Computed values

- TiNi4Ir [F-43m]: DFT (r2SCAN) L* 84, redness (a*) 1, CIE b* 0.00, C* (CIELAB color) 1
- SrCu2Ga [P63/mmc, hexagonal]: DFT (r2SCAN) L* 80, redness (a*) 1, CIE b* 2, C* (CIELAB color) 2
- Cs3AgSn2Cl9 [P-3m1]: r2SCAN+rVV10 L* 40, redness (a*) 14, CIE b* -11, C* (CIELAB color) 17
- La3Rh4Si4 [Immm, orthorhombic]: DFT (r2SCAN) L* 71, redness (a*) 6, CIE b* -3, C* (CIELAB color) 7
- Ag3Sn [Fm-3m, cubic]: DFT (r2SCAN) L* 84, redness (a*) 0.00, CIE b* -1, C* (CIELAB color) 1
- NbNi2Zn [P4/mmm, tetragonal]: DFT (r2SCAN) L* 81, redness (a*) 0.00, CIE b* 14, C* (CIELAB color) 14
- Hf3Ru4Sb [R-3m]: DFT (r2SCAN) L* 76, redness (a*) 2, CIE b* -1, C* (CIELAB color) 3
- IrInGa [P-62m]: DFT (r2SCAN) L* 82, redness (a*) 0.00, CIE b* 8, C* (CIELAB color) 8
- CoAl4 [Cmmm, orthorhombic]: DFT (r2SCAN) L* 81, redness (a*) 1, CIE b* 4, C* (CIELAB color) 4
- Pt12CuZn3 [P4/mmm]: DFT (r2SCAN) L* 85, redness (a*) -1, CIE b* 5, C* (CIELAB color) 5
- Cu3GeS4 [Pmn21, orthorhombic]: DFT (r2SCAN) L* 55, redness (a*) -6, CIE b* -1, C* (CIELAB color) 6
- Zr2MoRu [P4/mmm, tetragonal]: DFT (r2SCAN) L* 78, redness (a*) 1, CIE b* 6, C* (CIELAB color) 6
- CaPdAuBi [F-43m, cubic]: DFT (r2SCAN) L* 82, redness (a*) -2, CIE b* 16, C* (CIELAB color) 16
- D019 Fe3Ge: DFT (r2SCAN) L* 79, redness (a*) -1, CIE b* 1, C* (CIELAB color) 1
- Ni6Cu2N [Fm-3m, cubic]: DFT (r2SCAN) L* 77, redness (a*) 4, CIE b* -2, C* (CIELAB color) 5
- InSnSe2 [I4mm]: r2SCAN+rVV10 L* 72, redness (a*) 0.00, CIE b* -12, C* (CIELAB color) 12
- YTaN2 [Pnma]: DFT (r2SCAN) L* 72, redness (a*) 4, CIE b* 10, C* (CIELAB color) 11
- Cs3In2I5Br2 [I4/mmm, tetragonal]: r2SCAN+rVV10 L* 39, redness (a*) -7, CIE b* -2, C* (CIELAB color) 7
- ScCo2GeC [Cmcm, orthorhombic]: DFT (r2SCAN) L* 75, redness (a*) 1, CIE b* 1, C* (CIELAB color) 1
- Sc5GeTe5 [C2/m]: r2SCAN+rVV10 L* 69, redness (a*) -1, CIE b* -1, C* (CIELAB color) 1
- Ba3Sn2N2 [P21/m, monoclinic]: r2SCAN+rVV10 L* 64, redness (a*) 3, CIE b* 1, C* (CIELAB color) 3
- Ni3InSn5 [P6/mmm, hexagonal]: DFT (r2SCAN) L* 86, redness (a*) 0.00, CIE b* 8, C* (CIELAB color) 8
- CaYGa [Pnma, orthorhombic]: DFT (r2SCAN) L* 78, redness (a*) -2, CIE b* 3, C* (CIELAB color) 4
- MgNiIrIn [F-43m]: DFT (r2SCAN) L* 80, redness (a*) 0.00, CIE b* 7, C* (CIELAB color) 7
- Ca3Al2Ge4 [C2/m, monoclinic]: DFT (r2SCAN) L* 77, redness (a*) 0.00, CIE b* 1, C* (CIELAB color) 1
- Ta2PtSe2S4 [C2/m]: r2SCAN+rVV10 L* 63, redness (a*) -1, CIE b* -2, C* (CIELAB color) 2
- Y2AgO4 [I4/mmm, tetragonal]: DFT (r2SCAN) L* 36, redness (a*) 39, CIE b* 3, C* (CIELAB color) 39
- Ti4AgIn [Cmmm, orthorhombic]: DFT (r2SCAN) L* 81, redness (a*) -2, CIE b* 4, C* (CIELAB color) 5
- Ca3In [P63/mmc]: DFT (r2SCAN) L* 79, redness (a*) 13, CIE b* 11, C* (CIELAB color) 17
- Mg3CuAu4 [P4/mmm]: DFT (r2SCAN) L* 93, redness (a*) 0.00, CIE b* 4, C* (CIELAB color) 4
- SrCuAgSi2 [I-4m2, tetragonal]: DFT (r2SCAN) L* 68, redness (a*) 2, CIE b* -1, C* (CIELAB color) 2
- Y2InC [R-3m, rhombohedral]: DFT (r2SCAN) L* 73, redness (a*) -1, CIE b* 5, C* (CIELAB color) 5